Computed values

[SevenNet-0 (machine-learned potential)] Al1 Ca1 Pd1 Si2 (I-4m2, tetragonal): unit cell volume = 181.0 Å³, number of atoms in the cell = 10
[SevenNet-l3i5 (machine-learned potential)] BaMgTe2 (Cmcm): volume of the unit cell (Z = 4) = 607.1 Å³
[DFT-LDA] C4H8N10O8 (P-1, triclinic): cell volume = 261.6 Å³, number of formula units Z = 1
[TM] Bi3 Cd2 K1 Mg2 (R-3m, rhombohedral): unit cell volume (hexagonal axes) = 751.9 Å³, number of atoms in the cell = 24
[r²SCAN+D3(BJ)-ATM] O4 P1 Ta1 (Cmcm, orthorhombic): unit cell volume (24 atoms) = 260.8 Å³
[DFT-LDA] Al1 As2 Ga4 Sb3 (Cm, monoclinic): unit cell volume = 510.5 Å³, number of atoms in the cell = 20
[HSE] Gd1 La1 O2 (R-3m, rhombohedral): cell volume V (hexagonal axes, 12 atoms) = 190.7 Å³
[r²SCAN] N3 Nb1 Ti1 V1 (Cm, monoclinic): cell volume = 116.6 Å³, number of atoms in the cell = 12
[PET-OMat-S (machine-learned potential)] Cu2 Fe4 Hf3 Zr1 (P1, triclinic): unit-cell volume = 154.1 Å³, number of formula units Z = 1
[PET-OMat-S (machine-learned potential)] Li6NBi (P-6m2): unit cell volume = 123.1 Å³, number of formula units Z = 1, volume per atom = 15.39 Å³
[r²SCAN] gamma-copper monobromide: cell volume V (Z = 4) = 183.1 Å³, volume per atom = 22.89 Å³
[r²SCAN] Ir1 Mg1 Rh1 Zr1 (P-42m, tetragonal): cell volume V (Z = 4) = 259.8 Å³
[DFT-LDA] Al1 Ti1 W2 (Fm-3m, cubic): conventional cell volume = 238.9 Å³, number of formula units Z = 4
[SevenNet-0 (machine-learned potential)] TiPdIrAu (I-4m2): conventional cell volume = 124.5 Å³, number of atoms in the cell = 8
[r²SCAN] Ag7 Cl12 Na1 (Im-3, cubic): unit cell volume (Z = 2) = 939.2 Å³
[AM05] Heusler Ru2MnGe: unit cell volume = 207.4 Å³, number of atoms in the cell = 16